| formula | space group | theory | result |
|---|---|---|---|
| CaZn2(BO3)2 | P-3 | r2SCAN+rVV10 shifted to the HSE06 gap | refractive index at long wavelengths 1.71; electronic permittivity 2.92; refractive index at 589 nm 1.73; birefringence at long wavelengths 0.068; birefringence at 589 nm 0.072; Abbe number 51 |
| C<sub>18</sub>F<sub>16</sub> | P-1, #2 | r2SCAN+rVV10 shifted to the HSE06 gap | refractive index at long wavelengths 1.70; electronic permittivity 2.88; refractive index at 589 nm 1.75; birefringence at long wavelengths 0.305; birefringence at 589 nm 0.355; Abbe number 18 |
| IrMgO<sub>6</sub>Zn<sub>2</sub> | R3, #146 | r2SCAN shifted to the HSE06 gap | refractive index at long wavelengths 2.82; electronic permittivity 7.96; refractive index at 589 nm 4.03; birefringence at long wavelengths 0.168; birefringence at 589 nm 1.143; onset of direct absorption at 1 per μm 1.73 eV |
| Na2BO2(OH) | Pnma | r2SCAN shifted to the HSE06 gap | refractive index at long wavelengths 1.51; electronic permittivity 2.28; refractive index at 589 nm 1.52; birefringence at long wavelengths 0.079; birefringence at 589 nm 0.082; Abbe number 67 |